NbN [P-62m]; r2SCAN, harmonic; ratio of upper to lower edge energy of the lowest-energy phonon gap with the r2SCAN meta-GGA (taken as 1 if gapless): 1.56; zero-point energy EZP from r2SCAN phonons: 77.4 meV per atom; r2SCAN vibrational entropy at 298 K: 30.0 J/(mol K); volumetric heat capacity at 298 K in the harmonic approximation (r2SCAN): 2.562 MJ/(m³·K); vs observed: NbN (phase not stated): standard entropy = 8.25 cal/(mol K) (298 K)
Hg2NiPoO6 [R-3]; r2SCAN+U; distance to the convex hull: 75 meV per atom; Fermi-level density of states: 0.02 per eV per atom; bare Sommerfeld coefficient: 0.5 mJ/(mol K²); volumetric mass density: 10.1 g/cm^3; formation energy with SOC: -0.646 eV/atom
Al3Mo2 [#12]; PBEsol+DMFT; linear specific heat coefficient γ: 9.275 mJ/(mol K²)
Ta2ZrTiSi2 [#107]; PBEsol+DMFT; linear specific heat coefficient γ: 7.446 mJ/(mol K²)